Computed values

Electron transport in Cu2CdIn2Se5 [Cm] was studied in HSE06+SOC, where its max. power factor/τ (T = 300 K) equals 0.97 ×10¹⁰ W/(m K² s), its max. power factor/τ (T = 600 K) equals 3.0 ×10¹⁰ W/(m K² s) and its max. power factor/τ (T = 900 K) equals 5.6 ×10¹⁰ W/(m K² s).
GeBi4STe6 [P-3m1] was studied in rVV10, where its calculated lowest direct bandgap equals 0.351 eV.
Within r2SCAN+SOC, Ni2Pt [Immm] is found to have a Pt orbital magnetic moment (spin quantization axis along a) of 0.147 μB.
Within r2SCAN, V2Si [Pnma] is found to have a shear modulus μ of 104 GPa, a modulus of elasticity of 266 GPa, a Poisson ratio (ν) of 0.28, a density of 5.58 g/cm³, a modulus of hydrostatic compression of 202 GPa and an AU of 0.11. Experiment gives V2Si (phase not stated) a density of 5.48 g/cm³ (288 to 298 K).
C16H12Ag2N8 [P-1] was studied in r2SCAN+rVV10, where its average Bader volume per Ag atom equals 20.6 Å³, its average Bader volume per C atom equals 9.3 Å³, its average Bader volume per N atom equals 17.9 Å³ and its average Bader volume per H atom equals 6.6 Å³.
KAgTeI6 [P312] was studied in r2SCAN+rVV10, where its formation energy per atom equals -0.5 eV atom⁻¹.
A Cr substitutional on Ge (CrGe) in Sr7GeN6 [Pbcn] was studied in r2SCAN with HSE06 band edges (remark: further charges may be stable), where its E_ZPL (hole capture, initial charge +1) equals 1.37 eV, its reorganization energy for hole capture by the q = +1 defect equals 0.36 eV, its mean phonon energy Eph for capture of a hole by the +1 charge state equals 75 meV, its lower bound on the electron–phonon coupling strength (Huang–Rhys S) for hole capture at defect charge +1 equals 4.7, its classical barrier for nonradiative hole capture in charge state +1 equals 0.72 eV and its emission maximum assuming radiative hole capture by a center of charge +1 equals 1.01 eV.
Within r2SCAN, SrTbCuS3 [Cmcm] is found to have an electron DOS effective mass of 0.70 m_0, a conduction band effective density of states Nc at room temperature of 1.5e+19 per cm³, an energy offset of the second conduction band from the first of 0.45 eV, a mh* of 1.1 m_0, a density of states effective mass of holes of 1.3 m_0 and an effective density of states in the valence band at room temperature of 3.9e+19 per cm³.
Within r2SCAN, MgInSn4 [C2/m] is found to have a real part of the dielectric constant at a wavelength of 633 nm of -28 and an absorptive part ε2 of the complex permittivity for 633 nm light of 21.
Within r2SCAN, MgCrIr2 [P4/mmm] is found to have a calculated band gap of 0.0 eV.
Rb3P11 [Pbcn] was studied in r2SCAN+rVV10, where its average Bader volume per Rb atom equals 30.0 Å³ and its average Bader volume per P atom equals 28.0 Å³.
Within evGW0@r2SCAN, stannite Cu2ZnSiTe4 [I-42m] (-1.5% biaxial strain in the (110) plane) is found to have a calculated band gap of 0.7 eV. Measurements on unstrained Cu2ZnSiTe4 (stannite, I-42m) find a band gap of 1.47 eV (300 K, direct).